Computed values

According to r2SCAN meta-GGA, CuSc<sub>2</sub>TaN<sub>4</sub> (P6<sub>3</sub>/mmc, No. 194) has a mean atomic volume of 13.4 Å3/atom.